Calculated properties

crystal & space group & case & functional & result \\
\hline
Cu$_3$AsS$_4$ & P-43m & (001)-plane biaxial strain: -2.4%, cell clamped out of plane & LDA & N(E) within ~0.2 eV of E$_F$ 0.255 states/eV per atom \\
P6$_3$/mmc Ti$_2$AlN(0001)/P3$_1$21 BaZnO$_2$(0001) & - & - & r²SCAN+rVV10 & shortest film–substrate distance 1.94 Å; interface dipole potential 2.50 eV \\